[DFT (PBEsol)] tetragonal NaInCl4 (No. 82) (remark: doubtful: two programs disagree under PBEsol): cell volume (12 atoms) = 406.9 Å³
[B3LYP] hexagonal Yb2Ni12P7 (No. 174): volume of the conventional unit cell (21 atoms) = 267.1 Å³, volume per atom = 12.72 Å³
[r2SCAN+rVV10] orthorhombic CsCuHgSe2 (No. 67): cell volume (Z = 4) = 583.0 Å³, volume per atom = 29.15 Å³
[DFT (r2SCAN)] tetragonal TiHg (No. 129): conventional cell volume (Z = 2) = 76.00 Å³
[r2SCAN+D3(BJ)-ATM] tetragonal Ti4CuGa5 (No. 83): cell volume (Z = 1) = 148.9 Å³
[r2SCAN+rVV10] orthorhombic CsKSr2Cl6 (No. 59): volume of the unit cell = 632.0 Å³, number of atoms in the cell = 20
[DFT (r2SCAN)] rhombohedral CaNi4P2 (No. 166): cell volume V (hexagonal axes, Z = 3) = 285.6 Å³, volume per atom = 13.60 Å³
[HSE06+D3(BJ)] In2Ga2S3Te (Cm): unit cell volume = 399.1 Å³, number of formula units Z = 2
[r2SCAN+SOC] tetragonal ZrHfRu (No. 107): conventional cell volume = 112.3 Å³, number of atoms in the cell = 6
[DFT (r2SCAN)] CaHfGeO5 (C2/c): volume of the unit cell = 424.6 Å³, number of atoms in the cell = 32
[MACE-MPA-0 (machine-learned potential)] Mg3Zn2O5 (R-3m): unit cell volume (hexagonal axes, 30 atoms) = 295.8 Å³, volume per atom = 9.859 Å³
[MACE-MPA-0 (machine-learned potential)] hexagonal NbRuCu (No. 194): unit cell volume (6 atoms) = 86.98 Å³
[r2SCAN+rVV10] triclinic (As4S5)(S8)3 (No. 1): unit cell volume (Z = 1) = 885.4 Å³
[DFT (r2SCAN)] monoclinic MgZn3Hf4N8 (No. 5): cell volume V = 433.7 Å³, number of formula units Z = 2, volume per atom = 13.55 Å³
[DFT (r2SCAN)] rhombohedral Na2(BH4)F (No. 160): volume of the conventional unit cell (hexagonal axes, 24 atoms) = 233.0 Å³
[r2SCAN+SOC] tetragonal ordered Sr0.5Ca0.5Si2 (No. 119): volume of the conventional unit cell = 259.2 Å³, number of atoms in the cell = 12
[DFT (r2SCAN)] tetragonal Th2Pd2Au (No. 127): conventional cell volume (Z = 2) = 230.2 Å³
[DFT (PBE)] orthorhombic Ti8BiO7 (No. 65): cell volume V = 402.6 Å³, number of atoms in the cell = 32
[DFT (r2SCAN)] orthorhombic SrAl2S4 (No. 66): unit cell volume (Z = 4) = 663.3 Å³
[hybrid DFT (HSE06)] tetragonal ordered Hf0.5Zr1.5Zn (No. 99): volume of the conventional unit cell (6 atoms) = 122.5 Å³
[DFT (PBE)] Sn (Imma): cell volume V = 113.5 Å³, number of atoms in the cell = 4, volume per atom = 28.37 Å³
[r2SCAN+rVV10] Rb2Rh3Te6 (C2/m): volume of the unit cell = 683.5 Å³, number of atoms in the cell = 22
[vdW-DF2] trigonal PbAg2Se2 (No. 164): cell volume V (Z = 1) = 140.5 Å³
[hybrid DFT (HSE06)] monoclinic La8P4Se2S (No. 12): conventional cell volume (Z = 2) = 867.3 Å³, volume per atom = 28.91 Å³